Computed values

Calculations on Sc2NiSe5 (space group No. 1) with r²SCAN+rVV10 yield a unit cell volume of 1101 Å³ and a number of atoms in the cell of 48.
With DFT-r2SCAN, we obtain for Cu3LiTe2 (space group No. 166) a volume of the unit cell (hexagonal axes, Z = 3) of 335.2 Å³.
With DFT-r2SCAN, we obtain for MoV (space group No. 65) a volume of the conventional unit cell (Z = 2) of 57.60 Å³.
Calculations on InTa4 (space group No. 12) with DFT-PBEsol yield a cell volume (10 atoms) of 182.8 Å³ and a volume per atom of 18.28 Å³.
With rVV10, we obtain for Sn3CdO4 (space group No. 38) a volume of the unit cell of 293.1 Å³ and a number of formula units Z of 2.
Calculations on RuSrTeO6 (space group No. 162) with N12 yield a volume of the conventional unit cell of 258.0 Å³, a number of formula units Z of 2 and a volume per atom of 14.33 Å³.
Calculations on AlGaAs2O8 (space group No. 2) with r²SCAN+rVV10 yield a unit-cell volume (24 atoms) of 216.2 Å³.
Calculations on La5C (space group No. 166) with rev-vdW-DF2 yield a conventional cell volume (hexagonal axes, 18 atoms) of 591.2 Å³.
With optB88-vdW, we obtain for WMo3Se6Te2 (space group Pm) a unit-cell volume of 275.7 Å³ and a number of formula units Z of 1.
With DFT-PBEsol, we obtain for GaAlB4 (space group No. 71) a conventional cell volume of 107.2 Å³ and a number of formula units Z of 2.
With PET-MAD-S 1.6 (machine-learned potential), we obtain for Zr2TaSiGe (space group No. 26) a unit cell volume of 359.7 Å³ and a number of formula units Z of 4.
With DFT-r2SCAN, we obtain for YIr3GaSi (space group Imma) a conventional cell volume of 397.9 Å³, a number of formula units Z of 4 and a volume per atom of 16.58 Å³.
Calculations on Ga5Gd3O12 (space group No. 230) with BEEF-vdW yield a cell volume V (160 atoms) of 1986 Å³.
With PET-OMat-S (machine-learned potential), we obtain for IrRuMnGe (space group No. 216) a volume of the unit cell of 222.6 Å³ and a number of formula units Z of 4.
Calculations on NaFeBr4 (space group P-42c) with r²SCAN+U+rVV10 yield a conventional cell volume (Z = 2) of 418.7 Å³.
With r²SCAN+rVV10, we obtain for P2Se3 (space group No. 14) a unit cell volume (Z = 4) of 505.4 Å³ and a volume per atom of 25.27 Å³.
With DFT-r2SCAN, we obtain for Al2In3P5 (space group No. 119) a volume of the unit cell of 469.5 Å³ and a number of atoms in the cell of 20.
With DFT-r2SCAN, we obtain for TaTi2YO8 (space group No. 12) a cell volume V (24 atoms) of 286.3 Å³ and a volume per atom of 11.93 Å³.
Calculations on In2Se3 (space group No. 12) with DFT-r2SCAN yield a cell volume V of 576.8 Å³ and a number of atoms in the cell of 20.
With DFT-r2SCAN, we obtain for TiNa2N2 (space group No. 72) a conventional cell volume (20 atoms) of 292.8 Å³.
Calculations on Cu4KAsS4 (space group No. 4) with PBE0 yield a unit cell volume (20 atoms) of 399.8 Å³.
With r²SCAN+rVV10, we obtain for MnHg2Cs3Cl9 (space group No. 164) a volume of the conventional unit cell of 423.2 Å³ and a number of formula units Z of 1.
With DFT-PBEsol, we obtain for NiK2Cl4 (space group No. 123) a unit cell volume (Z = 1) of 194.6 Å³ and a volume per atom of 27.81 Å³.
Calculations on Al2GaN3 (space group No. 44) with optB88-vdW yield a volume of the conventional unit cell (Z = 2) of 132.2 Å³.
Calculations on AgNd2LiSb4 (space group No. 115) with DFT-PBE yield a cell volume V of 205.8 Å³, a number of formula units Z of 1 and a volume per atom of 25.72 Å³.
Calculations on Bi3Zn4Cs (space group No. 123) with DFT-r2SCAN yield a volume of the unit cell (Z = 1) of 238.9 Å³ and a volume per atom of 29.86 Å³.
With r²SCAN+rVV10, we obtain for CdHgAgTe3 (space group No. 12) a cell volume V (Z = 4) of 767.5 Å³.
Calculations on Ga2AlInP3As (space group No. 6) with MACE-MPA-0+D3(BJ) (machine-learned potential) yield a volume of the unit cell of 177.8 Å³ and a number of formula units Z of 1.
Calculations on In4Al4N2As5P (space group Cm) with PET-MAD-S 1.6 (machine-learned potential) yield a unit cell volume of 688.7 Å³ and a number of formula units Z of 2.
With DFT (LDA), we obtain for face-centered cubic Pb a volume of the unit cell of 116.4 Å³ and a number of atoms in the cell of 4.
With DFT-HSE06, we obtain for HfNbTa2Ge2 (space group Cmcm) a cell volume of 424.7 Å³ and a number of atoms in the cell of 24.
Calculations on Nb (space group Fddd) with SevenNet-l3i5 (machine-learned potential) yield a volume of the conventional unit cell (8 atoms) of 149.3 Å³ and a volume per atom of 18.67 Å³.